First-principles data

cubic YSb(100)/A15 Cr3Si(110), lattice match 4 by r²SCAN+rVV10 → work of separation 2.41 J/m2, minimum atom–atom distance between film and substrate 2.54 Å, work function of the film minus that of the substrate -0.121 eV
iron thiophosphate (C2/m) by r²SCAN+rVV10 → Fe 3d orbital occupancy per atom 6.4, mean energy of the filled iron 3d states measured from the valence band edge -3.16 eV, P 3p orbital occupancy per atom 2.9, S 3p orbital occupancy per atom 4.6, mean energy of the filled sulfur 3p states measured from the valence band edge -3.75 eV
Nb5Rh4Pd (P4/mmm) by r2SCAN → Pd-site Vzz -1.59 ×10²¹ V/m², asymmetry parameter of the electric field gradient at Pd 0.00, modulus of the palladium nuclear quadrupole coupling e²Qq/h 25.3 MHz, highest pure quadrupole resonance frequency of palladium 7.60 MHz
AgNCO (Cmcm) by TPSSh → calculated minimum direct band gap 3.096 eV
SrSnO3/CaZr0.25Sn0.75O3 interface grown on SrSnO3(001) by a dielectric-dependent hybrid + spin-orbit coupling (remark: this method failed a lab check: barrier for electrons) → ΔEc (second layer relative to the first layer) 1.089 eV
CuAgAsP3 (P21), temperature: 600, bands: hse06, carriers: holes, doping: 19 by r²SCAN's bands fitted to HSE06's (with spin-orbit coupling) → bandgap of the input band structure (HSE06 with SOC) 1.28 eV
Fe3Al2B2 (Cmmm) by r2SCAN → F_vib(50 K) 68 meV atom⁻¹, F_vib(100 K) 67 meV atom⁻¹, F_vib(200 K) 60 meV atom⁻¹, F_vib(298 K) 45 meV atom⁻¹, F_vib(600 K) -35 meV atom⁻¹, F_vib(1000 K) -197 meV atom⁻¹
Ta4GeSi7 (Pmm2) by PBEsol → intrinsic resistivity at 300 K 10.4 μΩ·cm
Sb8Se3 (R-3m) by r²SCAN+rVV10 → average Bader volume of Sb 29.2 Å³, average Bader volume of Se 29.3 Å³
BaSr2PbCl8 (Pmmm) by r²SCAN+rVV10 → Ba-site Vzz -0.69 ×10²¹ V/m², asymmetry parameter of the electric field gradient at Ba 0.97, modulus of the barium nuclear quadrupole coupling e²Qq/h 3.93 MHz, highest pure quadrupole resonance frequency of barium 2.25 MHz, Sr-site Vzz -0.26 ×10²¹ V/m², asymmetry parameter of the electric field gradient at Sr 0.96
TiNbFe2 (P4/mmm) by r2SCAN → nearest-neighbour bond length d(Nb–Fe) 2.64 Å, nearest-neighbour bond length d(Ti–Fe) 2.64 Å
Heusler Ru2TiSn (Fm-3m), interstitial hydrogen (H_i) by r²SCAN with HSE06 band edges → (+/0) charge transition level above the VBM 0.58 eV, (+/0) charge transition level below the CBM 0.09 eV
fcc Au(100)/cubic KZnF3(100) by r²SCAN+rVV10 → minimum atom–atom distance between film and substrate 2.91 Å, interface dipole Δ -0.0735 eV
Ti3Cu2Al4 (C2/m) by PET-OMAD-S (machine-learned potential) → E_form -0.34 eV atom⁻¹
Pb2CdI6 (P-31m), ε_biax = -2.25% in the (0001) plane by rVV10 → frequency of the lowest Γ-point optical mode (negative values denote imaginary frequencies) 18.93 cm^-1
copper selenophosphate (I-42m) by HSE06 + spin-orbit coupling → undoped conductivity σ along lattice vector a divided by scattering time τ at 600 K 0.0012 ×10¹⁸ per Ω m s, undoped conductivity σ along lattice vector a divided by scattering time τ at 900 K 0.042 ×10¹⁸ per Ω m s, undoped conductivity σ along lattice vector c divided by scattering time τ at 600 K 0.00095 ×10¹⁸ per Ω m s, undoped conductivity σ along lattice vector c divided by scattering time τ at 900 K 0.032 ×10¹⁸ per Ω m s
La4BiTe7 (P-4m2) by r²SCAN+rVV10 → modulus of elasticity in shear 29.9 GPa, E 76.7 GPa, Poisson ratio 0.28, volumetric mass density 7.17 g/cm^3, bulk modulus under hydrostatic loading 58.3 GPa, elastic anisotropy (universal index) 0.35
K2PtAs2 (Cmcm), temp. 300 K by r²SCAN+rVV10 → κL along a 0.58 W/mK, b-axis lattice thermal conductivity 0.63 W/mK, c-axis lattice thermal conductivity 0.79 W/mK
TlCr5Se8 (C2/m) by BLYP → spin contribution to the Cr magnetic moment 2.81 Bohr magnetons
half-Heusler HfCoSb by r²SCAN + spin-orbit coupling → spin splitting of the valence band 0.00 meV, energy separation of the spin-split conduction bands 0.00 meV, conduction-band spin-splitting constant α 0.07 eV Å
ScSn (I41/amd), 119Sn Mössbauer spectrum by r2SCAN → chemical isomer shift of tin relative to SnO2 or CaSnO3 1.96 mm/s, quadrupole splitting ΔEQ of Sn -1.92 mm/s, Sn-site Vzz 23.2 ×10²¹ V/m², asymmetry parameter of the electric field gradient at Sn 0.00
CuHg2TeO6 (C2/m) by r2SCAN → magnetization M 0.00 Bohr magnetons per atom
Ag3Ni2RhO6 (C2/m) by HSE06 → calculated bandgap energy 0.00 eV
HfZr5N6 (P-6m2) by PBEsol → frequency of the lowest Γ-point optical mode (negative values denote imaginary frequencies) 76.77 cm^-1, ρab (phonon-limited, 300 K) 29.75 μΩ·cm, phonon contribution to the c-axis resistivity at room temperature 7.573 μΩ·cm, electron-phonon coupling parameter 0.348, 300 K electron mean free path 9.538 nm
GeAt4O12 (P-1), germanium on the astatine site (GeAt), Wyckoff 2i, x = 0.01, y = 0.72, z = 0.33, at equilibrium with the decomposition phases by r²SCAN with HSE06 band edges → energy of formation for net charge +1 with the electron chemical potential at the VBM 2.08 eV, energy of formation for net charge 0 with the electron chemical potential at the VBM 3.47 eV, energy of formation for net charge -1 with the electron chemical potential at the VBM 3.56 eV, energy of formation for net charge -2 with the electron chemical potential at the VBM 5.79 eV, energy of formation for net charge -3 with the electron chemical potential at the VBM 8.12 eV
SrPd2Sn2 (C2/m) by r2SCAN → Sr-site Vzz -5.51 ×10²¹ V/m², asymmetry parameter of the electric field gradient at Sr 0.33, modulus of the strontium nuclear quadrupole coupling e²Qq/h 40.7 MHz, highest pure quadrupole resonance frequency of strontium 6.72 MHz, Pd-site Vzz 5.62 ×10²¹ V/m², asymmetry parameter of the electric field gradient at Pd 0.86
BaSrAuGe3 (Fmmm) by r2SCAN → ⟨ε2^inter⟩ (800–2500 nm) 20
Cm2SiCl2 (P-3m1) by r²SCAN+rVV10 → mh (∥ ab) 0.84 m₀, mh* (∥ c) 22 m₀
AgAuTeS3 (P21/m) by HSE06 → calculated bandgap energy 0.48 eV
C11H12O2S2 (P21) by r²SCAN+rVV10 → elastic stiffness constant C44 1.3 GPa, elastic stiffness constant C55 8.1 GPa, elastic stiffness constant C66 7.7 GPa, elastic stiffness constant C15 3.1 GPa, elastic stiffness constant C25 0.4 GPa, elastic stiffness constant C35 3.7 GPa
ordered Sc0.5Al0.5N (Pmc21), aluminum on the nitrogen site (AlN), site 2a: 0 0.18 0.56 by DD-RSH-CAM (remark: further charges may be stable) → (0/−) charge transition level above the VBM 3.58 eV, (0/−) charge transition level below the CBM 1.12 eV, (−/2−) charge transition level above the VBM 3.94 eV, (−/2−) charge transition level below the CBM 0.76 eV
Ba2Sr2CaTi5O15 (Pm) by r²SCAN shifted to the HSE06 gap → direct optical absorption onset E_onset at 1 μm⁻¹ 3.98 eV, calculated absorption onset relative to the band gap 0.55 eV, direct optical absorption onset E_onset at 10 μm⁻¹ 4.37 eV, α_direct at λ = 589 nm 0.00 per μm, ideal solar conversion efficiency of a 0.5 micron thick PV cell without phonon-assisted absorption 0.0 %